Simulation summary

At the DFT (r2SCAN) level, Cs2RuOs(CN)6 in Fm-3m shows an ε∞ (r2SCAN) of 4.29. At the DFT (r2SCAN) level, La2Bi4O9 in No. 5 shows an ε∞ (r2SCAN) of 5.50. According to DFT (r2SCAN), TiO2 in No. 227 has an ε∞ (r2SCAN) of 2.99. In the lab, TiO2 (rutile, P42/mnm) shows an electronic permittivity of 7.37 (weighted mean over directions). According to DFT (r2SCAN), ordered Mg0.8Cd0.2Se in No. 36 has an ε∞ (r2SCAN) of 4.58.